r2SCAN+rVV10 gives SnTeSe (space group Pnma) a crystal density of 5.65 g cm⁻³.

GW (G₀W₀@r2SCAN) predicts that Zn5STe4 (space group I-4) has a calculated direct gap Eg,dir of 2.466 eV and a median photon energy hν for optical transitions of 5.674 eV.

HSE06 gives the (100) surface of La2ReO5 (space group I4/m) (8.9 Å film) a calculated band gap of 1.8 eV.

r2SCAN+rVV10 gives AlCr3VTe8 (space group R3m) a N(EF) with SOC of 0.23 per eV per atom.